Computed values

| Crystal | Space group | Functional | Result |
|---|---|---|---|
| B4CN4 | Fmm2 | DFT-PBE | volume of the unit cell (72 atoms) 852.5 Å³ |
| Sc4Rh2CoPd | C2/m | DFT (r2SCAN) | unit cell volume (16 atoms) 265.0 Å³; volume per atom 16.56 Å³ |
| Mo2SSe3 | Pmc21 | HSE06+D3 | unit cell volume 234.4 Å³; number of atoms in the cell 12 |
| Ti8Fe2InGa5 | I4/mmm | PET-OMat-S (machine-learned potential) | unit cell volume 499.5 Å³; number of formula units Z 2 |
| Ti2Al3Pt3 | R-3m | hybrid DFT (HSE06) | volume of the unit cell (hexagonal axes, 48 atoms) 726.9 Å³ |
| (NF4)(HF2) | I-4m2 | r²SCAN+D3 | unit cell volume (16 atoms) 201.9 Å³ |
| Mo2SnN | P63/mmc | r²SCAN+SOC | volume of the conventional unit cell (Z = 2) 118.7 Å³ |
| IrPb2 | Fm-3m | DFT-PBEsol | conventional cell volume (Z = 4) 284.5 Å³; volume per atom 23.71 Å³ |